Computed values

Ba4Te3Br2 in C2/m | r2SCAN+rVV10 | bromine electric field gradient (V_zz): 1.71 ×10²¹ V/m² | bromine electric field gradient (EFG) asymmetry parameter: 0.59 | magnitude of the Br quadrupole coupling constant: 12.7 MHz | Br NQR frequency ν_NQR (highest line): 6.72 MHz
CuYCaTe2Se in Cmcm, electron carriers | HSE06 + spin-orbit coupling | thermoelectric power at 300 K and a carrier density of 1e+18 cm⁻³: -423 uV/K | thermoelectric power at 300 K and a carrier density of 1e+19 cm⁻³: -230 uV/K | thermoelectric power at 300 K and a carrier density of 1e+20 cm⁻³: -77 uV/K
In2CeLiCl6 in C2/m | r2SCAN+U | average volume per atom: 28.3 Å3/atom
Pd3CuGa2 in Ibam | r2SCAN | width of the hyperbolic frequency range: 0.00 eV | avg. Im ε_inter for λ from 800 to 2500 nm: 19
La2Ca3Ge4 in P21/c | r2SCAN | 4p orbital population per Ge atom (occupied states): 3.5 | germanium 4p band centre (filled states only, valence band top at zero): -1.65 eV
ZnPt3Fe2 in P4/mmm | r2SCAN | local magnetic moment on Fe: 3.33 μB
CdBaS2 in Pnma, electron carriers | r2SCAN + spin-orbit coupling | thermoelectric power at 900 K and a carrier density of 1e+18 cm⁻³: -514 uV/K | thermoelectric power at 900 K and a carrier density of 1e+19 cm⁻³: -320 uV/K | thermoelectric power at 900 K and a carrier density of 1e+20 cm⁻³: -150 uV/K
CsUCuS3 in Cmcm, N substituting for S (6-fold site), 1 in 18 | PBEsol | density of states within about 0.4 eV of the Fermi energy: 0.943 states/eV per atom | spin polarization ratio near the Fermi energy: 95.21 % | net spin magnetization integrated over the cell: 11 μB | largest single-site spin moment (m_max): 1.771 μB
KRbBrI in P4/mmm | HSE06 | calculated largest eigenvalue gap in the neighborhood of the Fermi level: 5.137 eV | calculated gap between the highest occupied and lowest unoccupied levels: 5.137 eV
AuTaHf in P4/nmm | r2SCAN (remark: metallic, and in good metals electrons carry most of the heat) | electronic thermal conductivity from the Wiedemann–Franz law at 300 K: 21 W/mK | Pugh's ductility index (B/G): 2.47 | longitudinal elastic wave velocity (v_l): 3.96 km s⁻¹ | transverse acoustic velocity: 2.03 km s⁻¹ | mean acoustic wave velocity: 2.27 km s⁻¹ | Θ_D: 254 K | theoretical minimum κ_L: 0.63 W/mK
orthorhombic La3TaO7(100)/rhombohedral NaInSe2(01-12) junction | r2SCAN+rVV10 | work of interfacial separation: 0.348 J m-2 | shortest distance across the interface: 3.45 Å | interface dipole: -1.68 eV
bismuth metasilicate in Cmc21 | r2SCAN+rVV10 | heat of formation: -2.05 eV/atom
Pt2Rh3V3 in Pmmm | r2SCAN | electronic density of states N(E_F) with SO coupling: 0.78 per eV per atom | cohesive energy with SOC: 5.51 eV/atom
MoTa2Sr3O9 in P-3m1 | r2SCAN+U | plasma frequency ω_p: 2.56 eV | Fermi velocity v_F (rms): 5.23 ×10⁵ m/s | resistivity–mean free path product (ρλ): 41.3 ×10⁻¹⁶ Ω m² | minimum plasma energy ħω_p: 2.28 eV | largest principal value of ω_p: 2.68 eV | ρλ product along the best axis: 38.6 ×10⁻¹⁶ Ω m²
dinickel silicide in I4/mmm | r2SCAN | net spin moment: 0.00 μB per atom
copper(I) tetracyanoborate in P-43m | r2SCAN | net spin moment: 0.00 μB per atom
AlWGe in P3212 | PBEsol | net spin moment: 0.00 μB per atom
Na6O5AsI in F-43m | r2SCAN | 4s orbital population per As atom (occupied states): 0.5 | arsenic 4s band centre (filled states only, valence band top at zero): -8.81 eV | 4p orbital population per As atom (occupied states): 1.2 | arsenic 4p band centre (filled states only, valence band top at zero): -5.28 eV | 2p orbital population per O atom (occupied states): 5.2 | oxygen 2p band centre (filled states only, valence band top at zero): -2.41 eV
Fe2HgBr8 in C2/m | HSE06 | calculated min. direct gap: 2.50 eV | calculated fundamental gap including spin–orbit effects: 2.32 eV
LaYCo2 in Amm2 | r2SCAN | net spin moment: 0.00 μB per atom
SrCaTe2 in P4/mmm | r2SCAN | minimum optical phonon frequency ω_min at the Γ point (imaginary modes negative): 51.75 cm⁻¹ | average lattice thermal conductivity at 300 K: 6.843 W/mK | phonon thermal conductivity κ_ph in the plane normal to c at 300 K: 6.951 W/mK | phonon thermal conductivity along the c-axis at 300 K: 6.626 W/mK | direction-averaged lattice contribution to the thermal conductivity at 300 K with every element isotopically pure: 6.994 W/mK
TiCoBi in F-43m, (110) surface | r2SCAN (remark: on (110), N next to Co and Ti, H to Co) | NH3 dissociation barrier relative to the adsorbed molecule at the r2SCAN level: 0.31 eV | r2SCAN saddle-point energy for NH3 dissociation: -0.853 eV
TiZr2MgC in P4/mmm | r2SCAN | interband contribution to ε_2 at 3 eV: 16 | interband contribution to ε_2 at 5 eV: 8.8
trigonal PtSe2(0001)/tetragonal SnO2(110) contact, fit 2 | r2SCAN+rVV10 with HSE06 band edges (remark: this method failed a lab check: a barrier's change between two metals on one substrate) | Schottky barrier to the conduction band: -0.239 eV | Schottky barrier to the valence band: 3.09 eV
NdIn3B4O12 in R32 | HSE06 (remark: 4f levels left out) | calculated min. direct gap: 5.60 eV
chromium dihydride (110) in I4/mmm, top layer half a plane of H, then Cr | r2SCAN | E_surf: 1.09 J m-2
Au4Mn (121) in I4/m, top layer Au4Mn, then Au4Mn | r2SCAN | site-projected magnetic moment of the outermost Mn atoms: 4.40 μB
Ta3VCrN5 in R3m | PET-OMat-S (machine-learned potential) | K_0: 263 GPa
B2S2O9 in C2 | GW (G₀W₀@r2SCAN) | calculated energy gap: 10.99 eV
zinc-blende cadmium telluride, +1.5% shear, axes [110] and [001] | r2SCAN | energy relative to the unstrained structure: 0.490 meV/atom | shear stress τ: 0.299 GPa
CoCaSi2 in Cmcm | r2SCAN | calculated energy gap: 0.00 eV
Cr2TlBr6 in P-31m | r2SCAN+U+rVV10 | (ρλ)_max (worst transport axis): 205 ×10⁻¹⁶ Ω m² | degree of spin polarization of the current: 100 %